DFT results

monoclinic V3MgK2F12 [C2/m] / DFT-HSE06 / calculated spin-resolved band gap (one channel) 7.99 eV
cubic WTaO6 [Fm-3m] / DFT-HSE06 / calculated spin-resolved band gap (one channel) 3.38 eV